First-principles data

Task: estimate the r²SCAN result for TiPd2Zn (space group Fm-3m).
Answer: volume per atom 14.7 A^3/atom

Task: estimate the r²SCAN+rVV10 result for TaC(100) [Fm-3m] on top of SiC(110) [F-43m] (remark: this method failed a lab check: work of separation).
Answer: interfacial work of separation 2.11 J m-2